- GaLaBa<sub>2</sub>TeSe<sub>4</sub> (Ima2): SCAN atomic volume 30.7 Å^3/atom
- Hf4BP3 (Pm-3m), at 3 GPa: MS1 atomic volume 16.5 Å^3/atom
- Hf<sub>2</sub>PbSrO<sub>6</sub> (Imm2): r²SCAN atomic volume 13.8 Å^3/atom
- BaCaGeS4 (#11), -3% uniaxial strain parallel to [100]: PBEsol atomic volume 24.4 Å^3/atom
- Ba<sub>2</sub>Mg<sub>2</sub>PBiO (Cm): SevenNet-0 (machine-learned potential) atomic volume 28.2 Å^3/atom
- Mo<sub>2</sub>NbSe<sub>2</sub>Te<sub>4</sub> (P3m1), P = 1.5 GPa: rVV10 atomic volume 25.0 Å^3/atom
- SnCd<sub>3</sub>Se<sub>4</sub> (I-42m): optPBE-vdW atomic volume 32.4 Å^3/atom
- 4H-SnS2 (P63mc), -1% biaxial strain in the (0001) plane: LDA atomic volume 21.7 Å^3/atom